Computed values

Task: estimate the PBEsol+DMFT result for Ir2CoPt in R3m.
Answer: electronic heat capacity coefficient γ 25.688 mJ/(mol K²)

Task: estimate the PBEsol+DMFT result for CuAuCo in P3m1, no. 156 (ε_biax = +2% in the (11-20) plane).
Answer: electronic heat capacity coefficient γ 101.52 mJ/(mol K²)

Task: estimate the PBEsol+DMFT result for the (110) surface of PdIr₈ in I4/mmm, no. 139 (film 11.5 angstroms in thickness).
Answer: electronic heat capacity coefficient γ 25.623 mJ/(mol K²)

Task: estimate the PBEsol+DMFT result for Al₃CuRu₂ in Cmmm, no. 65.
Answer: electronic heat capacity coefficient γ 5.178 mJ/(mol K²)

Task: estimate the PBEsol+DMFT result for WTa2Co in R-3m.
Answer: electronic heat capacity coefficient γ 10.292 mJ/(mol K²)

Task: estimate the PBEsol+DMFT result for GaFe₅Ti₄ in P4/mmm, no. 123.
Answer: electronic heat capacity coefficient γ 9.59 mJ/(mol K²)

Q: What does PBEsol+DMFT give for NaCoBa₂N in P4/mmm, no. 123?
A: The electronic heat capacity coefficient γ is 15.030 mJ/(mol K²).

Q: What does PBEsol+DMFT give for Al4PtNi in P2/m?
A: The electronic heat capacity coefficient γ is 5.556 mJ/(mol K²).

Task: estimate the PBEsol+DMFT result for the (001) surface of GaPdSc in Pnma, no. 62 (film 7.5 angstroms in thickness).
Answer: electronic heat capacity coefficient γ 6.345 mJ/(mol K²)

Q: What does PBEsol+DMFT give for Zn₄Pt₂Rh in I4/mmm, no. 139?
A: The electronic heat capacity coefficient γ is 4.816 mJ/(mol K²).

Task: estimate the PBEsol+DMFT result for NbZrHfTe₆ in P3m1, no. 156.
Answer: electronic heat capacity coefficient γ 13.977 mJ/(mol K²)

Q: What does PBEsol+DMFT give for W₂Ti₂C₃ in C2/m, no. 12?
A: The electronic heat capacity coefficient γ is 5.558 mJ/(mol K²).